First-principles data

[PBEsol on HSE06 bands + spin-orbit coupling] ferroelectric orthorhombic hafnium(IV) oxide, hole transport: conductivity mass at 300 K (a) = 1.1 m_e, conductivity mass at 300 K (b) = 5.5 m_e, conductivity mass at 300 K (c) = 2.6 m_e